DFT results

Compound  Symmetry  Case  measured  Method  Remark  Result
As2 O8 Sr1 Zr1  C2/m  conduction-band electrons  -  r2SCAN + SOC  -  highest power factor over relaxation time (300 K) 7.5 ×10¹⁰ W/(m K² s); highest power factor over relaxation time (600 K) 15 ×10¹⁰ W/(m K² s); highest power factor over relaxation time (900 K) 21 ×10¹⁰ W/(m K² s)
C₁₈H₂₂N₂O₁₀  P1̄  -  -  r2SCAN+rVV10  -  energy above hull 150 meV/atom; cohesive energy 4.89 eV/atom; density 1.60 g/cm³
In1 Mo1 Pd6  P4/mmm  -  -  r²SCAN  -  plasma frequency 2.75 eV; rms Fermi velocity 3.21 ×10⁵ m/s; resistivity times mean free path 23.0 ×10⁻¹⁶ Ω m²; lowest plasma frequency 1.96 eV; highest plasma frequency 3.07 eV; resistivity times mean free path along best axis 18.2 ×10⁻¹⁶ Ω m²
O9 Re2 Sm3  P1̄  -  -  HSE  4f levels left out  calculated band gap 1.07 eV
Ba1 O8 S2 Sr1  R3̄  -  -  r²SCAN  -  density 3.952 g/cm³; mean distance to the nearest neighbour 1.689 Å; lattice constant a 5.144 Å; lattice constant c 22.94 Å; mean distance from the S site to its 4 nearest neighbours 1.482 Å
Al2 Hf6 Pt1  P6̄2m  +1.6% [11̄00] uniaxial strain, lateral dimensions fixed  -  r²SCAN  -  density of states within about 0.2 eV of the Fermi level 0.735 states/eV per atom; energy relative to the unstrained cell 3.469 meV/atom; uniaxial stress, positive in tension 3.437 GPa
Ni4 Pt1 U1  F4̄3m  -  -  r²SCAN  -  volume 13.2 Å³/atom
orthorhombic YP₅O₁₄  -  -  -  r²SCAN  -  elastic constant (C11) 143 GPa; elastic constant (C12) 57.5 GPa; elastic constant (C13) 35.8 GPa; elastic constant (C22) 153 GPa; elastic constant (C23) 56.9 GPa; elastic constant (C33) 86.6 GPa
Bi3 Sc1 Se6  P2₁/m  -  -  r2SCAN + SOC  The undoped crystal's own electrons and holes change the coefficient by 10 μV/K or more up to 10¹⁹ per cm³ at 600 K and up to 10²⁰ at 900 K, and the second set's often at heavier doping and lower temperature too. Those values, of which some even have their sign reversed, hang on the gap, and on giving electrons and holes the same relaxation time. r2SCAN usually makes a gap too narrow. HSE06 gives these bands a gap of 0.56 eV  undoped conductivity over relaxation time (best conducting, 300 K) 0.0021 ×10¹⁸ per Ω m s; undoped conductivity over relaxation time (best conducting, 600 K) 0.20 ×10¹⁸ per Ω m s; undoped conductivity over relaxation time (best conducting, 900 K) 1.0 ×10¹⁸ per Ω m s; undoped conductivity over relaxation time (second, 300 K) 0.0011 ×10¹⁸ per Ω m s; undoped conductivity over relaxation time (second, 600 K) 0.099 ×10¹⁸ per Ω m s; undoped conductivity over relaxation time (second, 900 K) 0.60 ×10¹⁸ per Ω m s
Au1 Ni4 Sc1  F4̄3m  -  -  r²SCAN  -  rms displacement along one axis at 298 K (Sc) 0.074 Å; rms displacement along one axis at 298 K (Ni) 0.073 Å; rms displacement along one axis at 298 K (Au) 0.077 Å
O7 Ru2 Sr2  Fd3̄m  -  -  r²SCAN  -  volume 12.9 Å³/atom
tetragonal Mo₅Si₃(100) on top of rhombohedral IrF₃(101̄1)  -  -  -  r2SCAN+rVV10  -  shortest distance across 1.98 Å
CaAl2Te4  P4/nbm  Te vacancy, in the growth that favours it most  -  r2SCAN+rVV10 with HSE06 band edges  -  formation energy with Fermi level at valence band top (charge +2) 0.53 eV; formation energy with Fermi level at valence band top (charge +1) 1.45 eV; formation energy with Fermi level at valence band top (charge 0) 2.02 eV; formation energy with Fermi level at valence band top (charge -1) 4.08 eV; formation energy with Fermi level at valence band top (charge -2) 6.34 eV
Au1 Ge6 Ni3  R3̄m  -  -  r²SCAN  -  calculated band gap 0.00 eV
YB₁₂–AlGaN₂(0001̄) interface  -  -  -  r²SCAN  -  interface energy 0.81 J/m²
B1 In2 P3  I4̄m2  -  -  PET-MAD-S 1.6 (machine-learned potential)  -  shear modulus (Hill average) 42.21 GPa; Young's modulus (Hill average) 108.8 GPa; elastic constant C11 138.2 GPa; elastic constant C12 42.98 GPa; elastic constant C13 64.77 GPa; elastic constant C33 159.9 GPa
C₁₄H₁₅BrN₂O₂  C2  -  -  r2SCAN + SOC  -  valence spin splitting 0.00 meV; conduction spin splitting 0.00 meV
4H-SiC  -  +1.5% shear deformation between [11̄00] and [112̄0]  unstrained SiC (4H, P63mc): band gap = 3.2 eV (298 K)  r²SCAN  -  calculated band gap 2.49 eV
Fe2 Mn2 Ni1  Cm  -  -  GGA-PBEsol  -  calculated band gap 0.00 eV
Ge1 In7 Ir1 O8  F4̄3m  point defect V_Ge, under the most favorable growth conditions for the defect  -  r2SCAN with HSE06 band edges  -  formation energy with Fermi level at valence band top (charge -2) 6.31 eV; formation energy with Fermi level at valence band top (charge -4) 10.02 eV
Nb1 Sn1  P6/mmm  -  -  r²SCAN  -  volume 23.4 Å³/atom
H2 N1 Tl1  P2₁/m  +1.5% (001) biaxial strain  -  rev-vdW-DF2  doubtful: a label or description may not fit the structure that was computed  hole mass (harmonic mean over directions) 0.825 m_e; energy relative to the unstrained cell 0.225 meV/atom; mean in-plane stress, positive in tension 0.444 GPa
As1 Cs2 Li4 Sb1  Pmm2  -  -  GGA-PBEsol  -  shear modulus (Hill average) 10.68 GPa; Young's modulus (Hill average) 26.76 GPa; Poisson's ratio (Hill average) 0.253; longitudinal speed of sound in a polycrystal 3.015 km/s; transverse speed of sound in a polycrystal 1.733 km/s
TiW2  Fd-3m  -  -  optB88-vdW  -  volume 17.3 Å³/atom
Ni3 P2 (100)  C2/m  a half layer of Ni termination above P  -  r²SCAN  -  surface energy 1.39 J/m2
Ba3 O6 Sc2  I4/mmm  point defect V_O⁰, Wyckoff site 8g, x = 0, y = 0.5, z = 0.09, oxygen-rich environment  -  r²SCAN  -  formation energy 6.11 eV
Bi3 F1 O4  R3̄m  -  -  r2SCAN + SOC  -  valence spin splitting 0.00 meV; valence spin splitting coefficient α 0.00 eV Å; conduction spin splitting 0.00 meV; conduction spin splitting coefficient α 0.00 eV Å
K6 O4 Sr1  P6₃mc  -  -  r2SCAN + SOC  -  valence spin splitting 0.00 meV; conduction spin splitting 0.00 meV
Ge2 Mo1 N4  P6₃/mmc  -  -  r²SCAN  -  density 6.15 g/cm³; energy above competing phases -51 meV/atom; cohesive energy 5.00 eV/atom
corundum (Al₂O₃)  -  nearest-neighbor F_O–Cl_O pair  -  HSE  a lower state of Cl_O–F_O(+3) may be missing  net spin moment (charge +3) 1 μB
B1 Hf2 N1  Cmcm  -  -  r²SCAN  -  electrons per atom (filled shells, Hf 5d) 2.7; band centre from the Fermi level (filled shells, Hf 5d) -3.68 eV; electrons per atom (filled shells, B 2p) 2.5; band centre from the Fermi level (filled shells, B 2p) -4.09 eV; electrons per atom (filled shells, N 2p) 4.1; band centre from the Fermi level (filled shells, N 2p) -5.89 eV
C7H6AgNO2  Pna21  -  -  r2SCAN+rVV10  -  volume 9.9 Å³/atom